Computed values

Within PBEsol, Si on the Ga site (Si_Ga) (12-fold site) in UIrGa₅ intermetallic (P4/mmm, No. 123) (1 in 20) is found to have a density of states within about 0.4 eV of the Fermi level of 0.828 states/eV per atom. Within r²SCAN, Ag on the In site (Ag_In) in Ni₃In intermetallic (P6₃/mmc, No. 194) (1 in 6) is found to have a density of states within about 0.4 eV of the Fermi level of 0.879 states/eV per atom, a spin polarisation near the Fermi level of -50.73 % and a largest spin moment on one atom of 0.414 μB. Within r2SCAN+SOC, Zr5NbCN5 (P4/mmm) is found to have a density of states within about 0.4 eV of the Fermi level of 0.278 states/eV per atom. Within optB88-vdW, CrAg₅ intermetallic (C2/m, No. 12) is found to have a density of states within about 0.4 eV of the Fermi level of 0.357 states/eV per atom and a largest spin moment on one atom of 3.946 μB. Within revTPSS, Ga₅AlAs₄N₂ (P3m1, No. 156) is found to have a density of states within about 0.4 eV of the Fermi level of 0.085 states/eV per atom. A neutral vacancy on the Nb sublattice (V_Nb) (next to 2 Nb and 6 Ru) in Nb₂Ru intermetallic (P-3m1, No. 164) (54-atom cell) was studied in AM05, where its density of states within about 0.4 eV of the Fermi level equals 0.638 states/eV per atom. Within vdW-DF-cx, C₂NbMo₃ (P-3m1, No. 164) is found to have a density of states within about 0.4 eV of the Fermi level of 0.458 states/eV per atom. Within r2SCAN-L, Au on the Ni site (Au_Ni) in ScNi₂Al₃ intermetallic (P6₃/mmc, No. 194) (1 in 16) is found to have a density of states within about 0.4 eV of the Fermi level of 0.429 states/eV per atom. Pt on the Pd site (Pt_Pd) (next to 6 Cu and 6 Pd) in Pd₆Ag₂Cu₃ intermetallic (R-3m, No. 166) (5.56% Pt) was studied in PBEsol, where its density of states within about 0.4 eV of the Fermi level equals 0.767 states/eV per atom. Mn2FeSi (I4/mmm) was studied in PBEsol (remark: doubtful), where its density of states within about 0.4 eV of the Fermi level equals 0.925 states/eV per atom, its spin polarisation near the Fermi level equals 72.99 % and its largest spin moment on one atom equals 2.329 μB. Within PBEsol, the hafnium titanium selenide HfTi₃Se₈ (C2/m, No. 12) is found to have a density of states within about 0.4 eV of the Fermi level of 0.299 states/eV per atom. A neutral Ar interstitial in Rh2CoAl4 (P4/mmm) (28-atom cell) was studied in r²SCAN, where its density of states within about 0.4 eV of the Fermi level equals 0.344 states/eV per atom. A neutral vacancy on the Si sublattice (V_Si) (site 4 of 5) in SnSi₅CGe₅ (Cm, No. 8) (36-atom cell) was studied in HISS, where its density of states within about 0.4 eV of the Fermi level equals 0.140 states/eV per atom. Within HSE06, TiMo₃Si₂C₆ (P3m1, No. 156) (-1.5% uniaxial strain along [0001]) is found to have a density of states within about 0.4 eV of the Fermi level of 0.306 states/eV per atom, an energy relative to the unstrained cell of 2.936 meV/atom and a uniaxial stress, positive in tension of -5.291 GPa. Within HSE12s, Ba₂Au₄ZnGaIn₂ (C222, No. 21) is found to have a density of states within about 0.4 eV of the Fermi level of 0.492 states/eV per atom. Sb substituting for Cr (site 2 of 2) in Cr4AuGeC2 (P-6m2) (1 in 16) was studied in PBEsol (remark: doubtful), where its density of states within about 0.4 eV of the Fermi level equals 0.903 states/eV per atom, its spin polarisation near the Fermi level equals 7.50 %, its net spin moment of the cell equals 3.755 μB and its largest spin moment on one atom equals 0.838 μB.